Crystal, Symmetry, Theory, Remark, Result
Eu3Al2Ge4, C2/m, DFT (r2SCAN), -, magnetic moment per formula unit 21.01 μB
WFe₂O₆, No. 136, DFT-PBE, -, magnetic moment per formula unit 0.00 μB
PaAsSe, P4/nmm, PBEsol+SOC, doubtful, magnetic moment 0.11 μB/formula unit
Al₂CoZr₆, No. 189, DFT (r2SCAN), -, net magnetisation 1.22 μB per formula unit
W₂YbKO₈, No. 15, HSE06+D3, -, net magnetic moment 1.00 μB per formula unit
Zn2FeO3F, R-3c, DFT (r2SCAN), -, magnetic moment 0.00 μB/formula unit
Fe3Pd5, Cmmm, WC, -, net magnetisation 10.90 μB per formula unit
CaB₂C₁₄, No. 65, DFT (r2SCAN), -, net moment 0.00 μB/formula unit
Al₂Pt₅Y, No. 139, DFT (r2SCAN), -, magnetic moment 0.00 μB/formula unit
Ba₃Si₆O₁₂N₂, No. 147, DFT (r2SCAN), -, magnetic moment per formula unit 0.00 μB
Co₂GeSi, No. 123, SCAN, another spin order may be lower, net magnetic moment per f.u. 1.52 μB
Sr2RuTiO6, I4/m, DFT-PBE, -, total spin moment 2.0 μB/formula unit
MoO₂Cl₂, No. 36, r²SCAN+rVV10, -, total spin moment 0.00 μB per formula unit
InIrLa, No. 189, DFT (r2SCAN), -, total magnetic moment 0.00 μB per formula unit
Th₃La₂Na, No. 164, DFT (r2SCAN), -, net magnetic moment 0.00 μB per formula unit
SnCoCl₅F, No. 1, r²SCAN+rVV10, another spin order may be lower, total spin moment per formula unit 3.00 μB
TaMnNiO₆, No. 102, r²SCAN+U, -, net magnetic moment 4.00 μB per formula unit
Ga₂Ru₂LaB, No. 123, r²SCAN+rVV10, -, total magnetic moment 0.00 μB/formula unit
Bi₃SnMn₄, No. 25, DFT (r2SCAN), -, magnetic moment 15.03 μB per formula unit
Ta₂SeS₂, No. 11, DFT (r2SCAN), -, total magnetic moment 0.00 μB/formula unit
MgAl2GeN4, Pmn21, DFT (r2SCAN), -, net magnetic moment 0.00 μB/formula unit
CoBiBa₂O₆, No. 136, r²SCAN+U, -, total spin moment 0.00 μB per formula unit
Ga₁₂PdHo₄, No. 229, DFT (r2SCAN), 4f moments left out, magnetic moment 0.00 μB per formula unit
Hg2ScAlF6, Fm-3m, DFT (r2SCAN), -, total magnetic moment 0.00 μB/formula unit